Calculated properties

r2SCAN predicts that Ba2Pt2In3 (C2/m) has a volume of the conventional unit cell of 379.5 Å³ and a number of formula units Z of 2.
RPBE predicts that In2PAs (P3m1) has a volume of the conventional unit cell of 233.1 Å³ and a number of formula units Z of 2.
r2SCAN predicts that AlB2-type yttrium diboride (P6/mmm, #191) has a volume of the conventional unit cell (Z = 1) of 36.45 Å³.
r2SCAN gives Li₂PdAs₂ (I4₁/amd, #141) a volume of the conventional unit cell of 321.6 Å³ and a number of atoms in the cell of 20.
PET-OMat-S (machine-learned potential) predicts that Sc₂GaN₃ (Pmmm, #47) has a volume of the conventional unit cell (12 atoms) of 132.7 Å³.
PET-MAD-S 1.6 (machine-learned potential) gives SrAu₄Bi₄ (I4/m, #87) a volume of the conventional unit cell (Z = 2) of 495.3 Å³ and a volume per atom of 27.52 Å³.
PET-MAD-S 1.6 (machine-learned potential) predicts that TiTaRu₂ (P4/mmm, #123) has a volume of the conventional unit cell (Z = 1) of 61.03 Å³ and a volume per atom of 15.26 Å³.
PET-MAD-S 1.6 (machine-learned potential) gives Al₅InGa₂N₂As₆ (Pm, #6) a volume of the conventional unit cell of 314.0 Å³ and a number of formula units Z of 1.
r2SCAN gives HfSi₂N₄ (C2/c, #15) a volume of the conventional unit cell of 619.4 Å³ and a number of formula units Z of 8.
r2SCAN+rVV10 gives Ba₃Sn₂O₅(OH)₄ (C2/m, #12) a volume of the conventional unit cell of 430.6 Å³ and a number of atoms in the cell of 36.
AM05 predicts that Mg4SSe3 (P3m1) has a volume of the conventional unit cell of 208.0 Å³ and a number of formula units Z of 1.
r2SCAN+U predicts that ScCr(BO₃)₂ (R-3, #148) has a volume of the conventional unit cell (hexagonal axes, Z = 3) of 280.2 Å³ and a volume per atom of 9.340 Å³.
PET-OMat-S (machine-learned potential) predicts that Ga₂Al₂NAs₃ (P3m1, #156) has a volume of the conventional unit cell (8 atoms) of 161.3 Å³.
r2SCAN predicts that Sc₅O₆ (C2/m, #12) has a volume of the conventional unit cell of 254.5 Å³, a number of formula units Z of 2 and a volume per atom of 11.57 Å³.
r2SCAN+D3(BJ) gives ordered W₀.₂₅Mo₀.₇₅Se₀.₂₅Te₁.₇₅ (Pm, #6) a volume of the conventional unit cell (12 atoms) of 302.2 Å³.
PBEsol gives BaOs2As2 (I4/mmm) a volume of the conventional unit cell of 209.5 Å³ and a number of atoms in the cell of 10.
r2SCANh gives Li5TaMo5Se8 (P1) a volume of the conventional unit cell (19 atoms) of 348.7 Å³ and a volume per atom of 18.35 Å³.
r2SCAN predicts that Sc4PdAl (F-43m) has a volume of the conventional unit cell of 2038 Å³ and a number of atoms in the cell of 96.
PBEsol gives Zr3Ti3Ge2Sb (P-62m) a volume of the conventional unit cell of 166.0 Å³, a number of formula units Z of 1 and a volume per atom of 18.44 Å³.
r2SCAN+rVV10 gives In₂Po₂Te (Cc, #9) a volume of the conventional unit cell (20 atoms) of 751.6 Å³.
PW91 predicts that w-BN (P63mc) has a volume of the conventional unit cell (4 atoms) of 24.02 Å³ and a volume per atom of 6.005 Å³.
optB88-vdW predicts that KSeO4 (P-1) (remark: doubtful: it relaxed to a cell whose proportions differ from the given one's by over 8%) has a volume of the conventional unit cell (Z = 2) of 193.3 Å³.
r2SCAN predicts that Sc4HfN4 (I4/m) has a volume of the conventional unit cell of 230.6 Å³ and a number of atoms in the cell of 18.
PBE+D3(BJ) gives zinc tin nitride (P-6m2, #187) a volume of the conventional unit cell (4 atoms) of 59.05 Å³ and a volume per atom of 14.76 Å³.